Ba2CaPd3O6 (Fmmm), F replacing O (FO), lattice site 32p, (x, y, z) = (0.19, 0.12, 0.4) by HSE06 (remark: further charges may be stable) -> (1+/0) donor level above the valence band 1.34 eV, (1+/0) donor level below the conduction band 1.72 eV, (0/1-) acceptor level above the valence band 1.94 eV, (0/1-) acceptor level below the conduction band 1.12 eV
Sr2Ag(AsO4)2(010) (C2/m), terminated by half a plane of O, with Sr2AgAs2O4 beneath, from the bulk band edges by HSE06 -> surface electron affinity χ 5.67 eV
LuAlB2O6 (R-3), Zn replacing Al (ZnAl), 1 in every 4 substituted by r²SCAN+D3(BJ) (remark: doubtful: it includes the strain energy of another functional's geometry) -> energy of substitution 6.56 eV
CaHf4S8(0001) (R-3m), terminated by 4 S, with 4 Hf beneath by r2SCAN -> E_vac − EF 5.02 eV
A-type Y2O3 (P-3m1), F replacing O (FO), defect at 2d (1/3, 2/3, 0.65), optimal synthesis conditions for its formation by r²SCAN with HSE06 band edges -> formation energy at the VBM for charge state +1 -3.95 eV
La2AgSn (P4/mmm) by r2SCAN -> intensity reflection coefficient at 450 nm 44 %, intensity reflection coefficient at 550 nm 47 %, intensity reflection coefficient at 633 nm 53 %, intensity reflection coefficient at 650 nm 54 %
Pd2Cu13 (P-1) by r2SCAN -> average Bader volume of Pd 15.4 Å³, average Bader volume of Cu 11.4 Å³
BiPTe (C2/m), under 1 GPa pressure by rVV10 -> mean atomic volume 28.5 Å^3/atom
LaPt2Ga2 (P4/nmm) by r2SCAN -> mean atomic volume 19.5 Å^3/atom
ScGa3N4(11-1) (Cm), ScGaN2-terminated, with Ga2N2 beneath, from the bulk band edges by r2SCAN -> surface electron affinity χ 1.67 eV
Fr4ClBr3 (Pm-3m) by r2SCAN -> lattice constant a 7.402 Å, crystallographic density Dx 4.779 g/cc, mean NN distance 3.701 Å
Ca3Ga2P4 (C2/c) by r2SCAN -> specific heat cv at 298 K 0.534 J/(g K)
AlN (Fm-3m), Al interstitial (Al_i) by r²SCAN with HSE06 band edges (remark: further charges may be stable) -> no. of unpaired e⁻ (charge +3) 0.00, no. of unpaired e⁻ (charge +2) 1, no. of unpaired e⁻ (charge +1) 0.00, no. of unpaired e⁻ (charge -1) 0.00
Rb2LiAsO4 (Cmc21) by HSE06 -> computed energy band gap 5.67 eV
Sc6GeP2Te3 (C2/m) by r2SCAN -> imaginary part of the interband dielectric function at 3 eV 9.9, imaginary part of the interband dielectric function at 5 eV 8.8
Sr4HfPbO8 (P2/m), +6.75% shear, axes [001] and [010] by r2SCAN -> mean NN distance 2.232 Å, minimum distance from Sr to its nearest neighbors 2.459 Å, d_max from Sr to its first coordination shell 2.937 Å